Computed values

With the study of adsorption in HSE06 (starting from r2SCAN's structures), we obtain for the (001) surface of B2NiSc in Pnma, No. 62 a H adsorption energy (HSE06) of -0.59 eV, a HSE06 adsorption energy of CO of -2.175 eV and a ΔE_ads(H) − ΔE_ads(CO) (HSE06) of 1.58 eV.
Calculations on the (10-10) surface of AlCV2 MAX phase in P6_3/mmc, No. 194 with the study of adsorption in HSE06 (starting from r2SCAN's structures) yield a H adsorption energy (HSE06) of -0.56 eV.